DFT results

monoclinic Ba₄TeSeI₂ (#10), for T = 300 K by r²SCAN+rVV10 → phonon frequency below which 50% of the heat is carried 45 cm⁻¹, phonon frequency below which 90% of the heat is carried 77 cm⁻¹
tetragonal TmOI (#129), for T = 300 K by r²SCAN+rVV10 → phonon frequency below which 50% of the heat is carried 61 cm⁻¹, phonon frequency below which 90% of the heat is carried 413 cm⁻¹
rhombohedral TiMg₂Y₃S₈ (#166), for T = 300 K by DFT-r2SCAN → phonon frequency below which 50% of the heat is carried 45 cm⁻¹, phonon frequency below which 90% of the heat is carried 110 cm⁻¹
rhombohedral LaSrON (#160), for T = 300 K by DFT-r2SCAN → phonon frequency below which 50% of the heat is carried 74 cm⁻¹, phonon frequency below which 90% of the heat is carried 164 cm⁻¹
tetragonal PrOBr (#129), for T = 300 K by r²SCAN+rVV10 → phonon frequency below which 50% of the heat is carried 74 cm⁻¹, phonon frequency below which 90% of the heat is carried 374 cm⁻¹
LiAlP2S6 (C2/c), at 300 K by r²SCAN+rVV10 → phonon frequency below which 50% of the heat is carried 54 cm⁻¹, phonon frequency below which 90% of the heat is carried 121 cm⁻¹
monoclinic CrBiO₃ (#15), for T = 300 K by r²SCAN+U → phonon frequency below which 50% of the heat is carried 45 cm⁻¹, phonon frequency below which 90% of the heat is carried 242 cm⁻¹
orthorhombic FeY₂O₅ (#62), for T = 600 K by r²SCAN+U → phonon frequency below which 50% of the heat is carried 59 cm⁻¹, phonon frequency below which 90% of the heat is carried 211 cm⁻¹
double perovskite WNiCa₂O₆, for T = 600 K by r²SCAN+U → phonon frequency below which 50% of the heat is carried 72 cm⁻¹, phonon frequency below which 90% of the heat is carried 229 cm⁻¹
rhombohedral GaFe (#166), for T = 600 K by DFT-r2SCAN → phonon frequency below which 50% of the heat is carried 51 cm⁻¹, phonon frequency below which 90% of the heat is carried 148 cm⁻¹
trigonal IrInBiO₆ (#163), for T = 600 K by DFT-r2SCAN → phonon frequency below which 50% of the heat is carried 49 cm⁻¹, phonon frequency below which 90% of the heat is carried 396 cm⁻¹
orthorhombic Hf₂CuLaN₄ (#63), for T = 300 K by DFT-r2SCAN → phonon frequency below which 50% of the heat is carried 69 cm⁻¹, phonon frequency below which 90% of the heat is carried 202 cm⁻¹